r²SCAN gives Sr3Ga3SbSi2O14 in No. 150 a powder d_eff of 0.59 pm/V, a largest nonlinear optical coefficient d with fundamental and second harmonic polarised in the same direction of 0.85 pm/V and a Miller coefficient of 0.064 pm/V.
r²SCAN predicts that Pd8GaGe2 in No. 12 has an optical reflectivity R at 450 nm of 52 %, an optical reflectivity R at 550 nm of 55 %, an optical reflectivity R at 633 nm of 57 % and an optical reflectivity R at 650 nm of 56 %.
r2SCAN with HSE06 band edges gives Dy on Ca's site in Ca2Mg2GeSi in P4mm (site 1a at 0 0 0, in the growth that favours it most) a formation energy for E_F in the middle of the band gap of 0.57 eV.
r²SCAN gives MnIrBr6 in No. 148 (temperature: 300) (remark: without scattering by electrons or spins) a lattice contribution to the thermal conductivity at room temperature, maximized over direction (Boltzmann equation, r2SCAN functional) of 1.62 W/m·K, an isotopically pure average lattice thermal conductivity at room temperature (r2SCAN, BTE) of 1.38 W/m·K, a lattice thermal conductivity along the a axis at room temperature from the Boltzmann transport equation with r2SCAN of 1.25 W/m·K, a κ_ph(300 K) parallel to b from the Peierls–Boltzmann equation at the r²SCAN level of 1.25 W/m·K and a lattice thermal conductivity along the c axis at room temperature (BTE, r2SCAN) of 1.62 W/m·K.